Crystal & Symmetry & Functional & Result \\
\hline
tetragonal LiVMoF6 & P42nm & r2SCAN+rVV10 & unit-cell volume (Z = 2) 204.3 Å³ \\
monoclinic Lu2NSeF & C2/m & AM05 & unit-cell volume 344.3 Å³; number of formula units Z 4 \\
ZrTiSb2 & R-3m & r2SCAN+SOC & unit-cell volume (hexagonal axes) 280.2 Å³; number of atoms in the cell 12; volume per atom 23.35 Å³ \\
R8 Sn & R-3 & DFT (PBEsol) & unit-cell volume (hexagonal axes) 725.1 Å³; number of atoms in the cell 24 \\